Calculated properties

Formula & Symmetry & Functional & Result \\
\hline
SbTl₃ & Pm3̄m & PBEsol & density 10.66 g/cm³; mean distance to the nearest neighbour 3.433 Å; lattice constant a 4.856 Å; mean distance from the Sb site to its 12 nearest neighbours 3.433 Å \\
IrRh₂Fe₃Pd₂ & Fmmm & PBEsol & volume 13.3 Å³/atom \\